DFT results

We ran r2SCAN with HSE06's shift on amorphous Al46La30Hf24 oxynitride with 30% N (remark: a learned potential made the glass) and found that its calculated optical band gap E_g from the Tauc plot is 3.890 eV and its n(633 nm) is 2.088.
When non-crystalline silicon aluminum zirconium oxide (Al/(Si+Al+Zr) = 0.29, Zr/(Si+Al+Zr) = 0.21) is calculated with r2SCAN with HSE06's shift (remark: a learned potential made the glass), the calculated optical band gap E_g from the Tauc plot is 5.75 eV and the n(633 nm) is 1.693.
We ran r2SCAN with HSE06's shift on non-crystalline tantalum aluminum niobium oxide (Al/(Ta+Al+Nb) = 0.31, Nb/(Ta+Al+Nb) = 0.16) (remark: a learned potential made the glass) and found that its calculated optical band gap E_g from the Tauc plot is 4.495 eV and its n(633 nm) is 2.001.
When non-crystalline hafnium silicon magnesium oxide (Si/(Hf+Si+Mg) = 0.35, Mg/(Hf+Si+Mg) = 0.08) is calculated with r2SCAN with HSE06's shift (remark: a learned potential made the glass), the calculated optical band gap E_g from the Tauc plot is 5.83 eV and the n(633 nm) is 1.839.
When non-crystalline silicon potassium barium germanium oxide (K/(Si+K+Ba+Ge) = 0.3, Ba/(Si+K+Ba+Ge) = 0.06, Ge/(Si+K+Ba+Ge) = 0.06) is calculated with r2SCAN with HSE06's shift (remark: a learned potential made the glass), the calculated optical band gap E_g from the Tauc plot is 5.79 eV and the n(633 nm) is 1.524.
When non-crystalline As–Te–S (35 at.% As, 53 at.% Te and 12 at.% S) is calculated with r2SCAN with HSE06's shift (remark: a learned potential made the glass; this method failed a lab check: Tauc gap, between like materials), the calculated optical band gap E_g from the Tauc plot is 0.836 eV.
We ran r2SCAN with HSE06's shift on amorphous Si60Al29Zn11 oxide (remark: a learned potential made the glass) and found that its calculated optical band gap E_g from the Tauc plot is 5.437 eV and its n(633 nm) is 1.553.
We ran r2SCAN with HSE06's shift on non-crystalline aluminum silicon strontium oxide (Si/(Al+Si+Sr) = 0.14, Sr/(Al+Si+Sr) = 0.1) (remark: a learned potential made the glass) and found that its calculated optical band gap E_g from the Tauc plot is 5.724 eV and its n(633 nm) is 1.642.